Calculated properties

Pd4Sc2Sn3 in P-3m1 was studied in r²SCAN, where its g(EF) equals 0.44 per eV per atom.
Within r²SCAN, V2IrGa in Immm is found to have a g(EF) of 0.44 per eV per atom.